First-principles data

1. chromium tetraboride (Pnnm): r²SCAN resistivity × MFP, worst axis 114 ×10⁻¹⁶ Ω m²
2. LaYRu₂Sn₂ (Cm): r²SCAN resistivity × MFP, worst axis 64.5 ×10⁻¹⁶ Ω m²
3. La₃Zn₈Al₃ (Immm): r²SCAN resistivity × MFP, worst axis 25.1 ×10⁻¹⁶ Ω m²
4. Ni₆ZnGa₅ (Cmmm): r²SCAN resistivity × MFP, worst axis 7.95 ×10⁻¹⁶ Ω m²
5. Sr₂Pd₃ZnAl₄ (P-4m2): r²SCAN resistivity × MFP, worst axis 28.2 ×10⁻¹⁶ Ω m²
6. ThIr₂Si₂ (P4/nmm): r²SCAN resistivity × MFP, worst axis 47.2 ×10⁻¹⁶ Ω m²
7. Cu₃Mn₃Te₂O₁₆ (Cm): r²SCAN+U resistivity × MFP, worst axis 762 ×10⁻¹⁶ Ω m², transport spin polarization P_t 100 %
8. Zr4SnSi (P4/mcc): r²SCAN resistivity × MFP, worst axis 33.1 ×10⁻¹⁶ Ω m²
9. Zr₄In₅Al₂ (P2/m): r²SCAN resistivity × MFP, worst axis 48.6 ×10⁻¹⁶ Ω m², transport spin polarization P_t 2 %
10. Sr3Bi4 (Cmcm): r²SCAN+rVV10 resistivity × MFP, worst axis 127 ×10⁻¹⁶ Ω m²
11. Rb6HgO2 (P-31m): r²SCAN+rVV10 resistivity × MFP, worst axis 130 ×10⁻¹⁶ Ω m²
12. ordered Mg₀.₂₅Zn₀.₇₅ (P6₃/mmc): r²SCAN resistivity × MFP, worst axis 11.8 ×10⁻¹⁶ Ω m²
13. SrIr₂GaSn (P4/nmm): r²SCAN resistivity × MFP, worst axis 29.0 ×10⁻¹⁶ Ω m²
14. La₃Rh₂Ir (C2/m): r²SCAN resistivity × MFP, worst axis 32.4 ×10⁻¹⁶ Ω m²
15. titanium (R-3m): r²SCAN resistivity × MFP, worst axis 12.3 ×10⁻¹⁶ Ω m²
16. Mg₄Pd₄Pt₅ (I4/m): r²SCAN resistivity × MFP, worst axis 15.9 ×10⁻¹⁶ Ω m²
17. Pd₅Cu₃ (Fmmm): r²SCAN resistivity × MFP, worst axis 13.8 ×10⁻¹⁶ Ω m²
18. CaPd4Pt2 (I4/mmm): r²SCAN resistivity × MFP, worst axis 10.4 ×10⁻¹⁶ Ω m²
19. Pd8Pt2In (C2/m): r²SCAN resistivity × MFP, worst axis 12.0 ×10⁻¹⁶ Ω m²
20. La2Ir4AuSn3 (P-4m2): r²SCAN resistivity × MFP, worst axis 44.3 ×10⁻¹⁶ Ω m²
21. zirconium digermanide (Fddd): r²SCAN resistivity × MFP, worst axis 15.8 ×10⁻¹⁶ Ω m²
22. Cu5ZnAl2 (P4/mmm): r²SCAN resistivity × MFP, worst axis 9.47 ×10⁻¹⁶ Ω m²
23. HfTa₃C₂ (P-3m1): r²SCAN resistivity × MFP, worst axis 25.4 ×10⁻¹⁶ Ω m²
24. Sr₂Mg₂In₃ (Cmcm): r²SCAN resistivity × MFP, worst axis 31.8 ×10⁻¹⁶ Ω m²